First-principles data

Formula, Symmetry, System, Method, Remark, Result
wurtz-stannite Cu2FeSiS4, -, "(120) slab, CuS termination above FeS and CuS, from the bulk band edges", r2SCAN meta-GGA, -, surface ionization energy 5.10 eV
Sr2CrPaS6, P2_1/c, -, r2SCAN meta-GGA, -, largest spin moment within a sphere 2.71 μB; mean spin splitting in the top 1 eV of filled states 0.024 eV; mean spin splitting in the bottom 1 eV of empty states 0.010 eV; best other order less best altermagnet 1.4 meV per magnetic atom
ZrSnO4, P2/c, -, HSE06 hybrid DFT, -, calculated least direct gap 4.12 eV
Cs4PbCl6, R-3c, -, r2SCAN+rVV10 shifted to the HSE06 gap, -, refractive index at 589 nm (across c) 1.75; refractive index at 589 nm (along c) 1.76
NaBaIrH6, F-43m, -, r2SCAN meta-GGA, signs depend on the cell's orientation, piezoelectric stress coefficient (e14) -0.50 C/m²
Rh2SnAs, Pmn2_1, -, r2SCAN meta-GGA, -, interband ε2 (0.5 eV) 8.4; interband ε2 (0.75 eV) 15; interband ε2 (1 eV) 22; interband ε2 (1.25 eV) 22; interband ε2 (1.5 eV) 21; interband ε2 (2 eV) 20
ScAg3As2O8, C2/m, "+3% uniaxial deformation along [010], cell otherwise fixed", r2SCAN meta-GGA, -, mean distance to the nearest neighbour 1.841 Å; shortest distance from Sc to its first shell of neighbours 2.094 Å; longest distance from Sc to its first shell of neighbours 2.149 Å
Cu(111)/La-terminated X1 oxyorthosilicate-type La2SiO5(010) stack, -, -, r2SCAN+rVV10, this method failed a lab check: a work of adhesion's change between two substrates, work of separation 0.86 J/m²; work of adhesion (at most twice the metal's surface energy) 0.86 J/m²; contact angle 122 degrees
Mn2VCl6, C2/m, -, r2SCAN+U+rVV10 shifted to the HSE06 gap, -, refractive index at long wavelengths 1.84; electronic permittivity 3.39; refractive index at 589 nm 1.88; birefringence at long wavelengths 0.064; birefringence at 589 nm 0.074; Abbe number 36
CrFe3, Fm-3m, -, r2SCAN meta-GGA, -, "electrons per atom (filled shells, Cr 3d) 5.1; band centre from the Fermi level (filled shells, Cr 3d) -2.90 eV; electrons per atom (filled shells, Fe 3d) 6.7; band centre from the Fermi level (filled shells, Fe 3d) -2.99 eV"
BaGd2PtO5, P4/mbm, -, r2SCAN shifted to the HSE06 gap, -, refractive index at long wavelengths 2.23; electronic permittivity 4.97; refractive index at 589 nm 2.29; birefringence at long wavelengths 0.044; birefringence at 589 nm 0.055; Abbe number 26
SrNiCuSi, P63mc, -, HSE06 hybrid DFT, doubtful: it includes the strain energy of another functional's geometry, formation energy -0.39 eV per atom